Simulation summary

Ag₃InTiSe₄ in P-43m, No. 215; r²SCAN + SOC; depth of the split-off band below the valence-band maximum: 0.048 eV; spin-splitting energy ΔE (VB): 0.00 meV; CB spin splitting: 13 meV; spin-splitting coefficient αCB: 0.16 eV Å
calcium azide in Fddd, No. 70, for T = 300 K; r2SCAN meta-GGA; frequency at 90% cumulative lattice thermal conductivity: 182 1/cm
Cs2Te3 in Cmc21, electrons; HSE06 + SOC; Seebeck coefficient at 900 K and a carrier concentration of 1e+18 cm⁻³: -560 uV/K; Seebeck coefficient at 900 K and a carrier concentration of 1e+19 cm⁻³: -387 uV/K; Seebeck coefficient at 900 K and a carrier concentration of 1e+20 cm⁻³: -198 uV/K; Seebeck coefficient at 900 K and a carrier concentration of 1e+21 cm⁻³: -59 uV/K
Bi₃AlO₆ in Cmc2₁, No. 36; r²SCANh (remark: without LO-TO splitting); top zone-centre optical mode: 767 1/cm
Cs₂GeS₃ in C2/m, No. 12; r²SCAN+rVV10; CBM effective mass: 2.10 m0
Ni₇GaSb₂As₂ in I4/mmm, No. 139; r2SCAN meta-GGA; gallium electric field gradient (Vzz): -0.81 ×10²¹ V/m²; quadrupole asymmetry parameter for gallium: 0.00; abs(CQ) for Ga: 3.34 MHz; frequency of the uppermost Ga NQR line: 1.67 MHz; antimony electric field gradient (Vzz): 3.84 ×10²¹ V/m²; quadrupole asymmetry parameter for antimony: 0.00
VMo₂Al in P4₂/mmc, No. 131; r2SCAN meta-GGA; interband ε2 at 0.5 eV: 90; interband ε2 at 0.75 eV: 78; interband ε2 at 1 eV: 55; interband ε2 at 1.25 eV: 48; interband ε2 at 1.5 eV: 39; interband ε2 at 2 eV: 31
CaBe₂P₂ in P-3m1, No. 164; r²SCAN + SOC (remark: The undoped crystal's own electrons and holes change the coefficient by 10 μV/K or more up to 10¹⁸ per cm³ at 900 K, and the second set's often at heavier doping and lower temperature too. Those values hang on the gap, and on giving electrons and holes the same relaxation time. r2SCAN usually makes a gap too narrow. HSE06 gives these bands a gap of 1.36 eV); intrinsic a-axis thermopower at 600 K: -109 uV/K; intrinsic a-axis thermopower at 900 K: -100 uV/K; Seebeck coefficient Sc of the undoped material at 600 K: 758 uV/K; Seebeck coefficient Sc of the undoped material at 900 K: 543 uV/K